Computed values

Q: What does r2SCAN give for PtSrBa14 in No. 38?
A: The net μ_spin (SOC) is 0.40 μB per formula unit.

Q: What does r²SCAN+rVV10 give for BiLa4As2 in No. 63?
A: The net μ_spin (SOC) is 1.03 μB per formula unit.

Task: estimate the r2SCAN result for SnPd4Mn3 in No. 139.
Answer: net μ_spin (SOC) 4.71 μB per formula unit

Q: What does r²SCAN+rVV10 give for Bi3Co2La7 in No. 65?
A: The net μ_spin (SOC) is 0.84 μB per formula unit.